With r²SCAN, we obtain for monoclinic Cu2ZnSiS4 (Pc, No. 7) a unit-cell volume of 286.8 Å³, a number of atoms in the cell of 16 and a volume per atom of 17.92 Å³.
With WC, we obtain for cubic YAgCuPb (F-43m, No. 216) a unit-cell volume of 322.7 Å³, a number of atoms in the cell of 16 and a volume per atom of 20.17 Å³.
With rVV10, we obtain for monoclinic Ga2InSbTe6 (Cm, No. 8) a unit-cell volume of 648.1 Å³, a number of atoms in the cell of 20 and a volume per atom of 32.41 Å³.
Calculations on monoclinic Co4NiSi10 (C2/m, No. 12) with PET-OMat-S (machine-learned potential) yield a unit-cell volume of 385.2 Å³ and a number of atoms in the cell of 30.
With r²SCAN, we obtain for ScInS3 (I41/amd) a unit-cell volume of 1874 Å³, a number of atoms in the cell of 80 and a volume per atom of 23.42 Å³.
Calculations on B2 MnPd (Pm-3m, No. 221) with r²SCAN (remark: not the ground state) yield a unit-cell volume of 30.10 Å³ and a number of formula units Z of 1.
With MACE-MPA-0 (machine-learned potential), we obtain for monoclinic Ag7CuNi4Sn4 (Pm, No. 6) a unit-cell volume (16 atoms) of 270.4 Å³.
With r²SCAN, we obtain for trigonal Mo2Zn (P-3m1, No. 164) a unit-cell volume of 45.30 Å³ and a number of formula units Z of 1.
Calculations on hexagonal Ta2Nb2CN3 (P-6m2, No. 187) with GGA-PBE yield a unit-cell volume (8 atoms) of 88.47 Å³.
Calculations on hexagonal Sc4GeC2As (P-6m2, No. 187) with r²SCAN yield a unit-cell volume of 131.9 Å³ and a number of atoms in the cell of 8.
Calculations on Zn (P6/mmm) with LDA yield a unit-cell volume of 41.29 Å³ and a number of atoms in the cell of 3.
With r2SCAN+rVV10, we obtain for orthorhombic BaTe2Br (Cmcm, No. 63) a unit-cell volume (16 atoms) of 541.8 Å³.